HfCoRhIn (F-43m) / DFT-r2SCAN / max. atomic-sphere spin moment m_s: 1.52 μB
CsLiCdTe₂ (I4̄m2) / DFT-PBEsol / bulk elastic modulus: 20 GPa
Dy2MoO5 (P4/m) / DFT-HSE06 (remark: 4f levels left out) / theoretical min. direct gap: 1.52 eV
ScMn7Co16Si8 (Fm-3m) / DFT-r2SCAN / elastic shear modulus: 122 GPa / Young's modulus: 310 GPa